DFT results

formula  symmetry  system  functional  result
InGaZnO4  P2/m  Sn on Ga's site next to Sn on In's site, an ordered alloy  hybrid DFT (HSE06)  E_bind (energy released on pairing) for (Sn(Ga)–Sn(In))•• formed from Sn(Ga)• + Sn(In)• -0.34 eV
wurtzite GaN  P63mc  Mn on Ga's site next to interstitial Be  DFT (r2SCAN)  E_bind (energy released on pairing) for (Mn(Ga)–Beᵢ)••• formed from Mn(Ga)• + Beᵢ•• -0.43 eV; E_bind (energy released on pairing) for (Mn(Ga)–Beᵢ)•• formed from Mn(Ga)× + Beᵢ•• 0.43 eV; E_bind (energy released on pairing) for (Mn(Ga)–Beᵢ)• formed from Mn(Ga)′ + Beᵢ•• 1.35 eV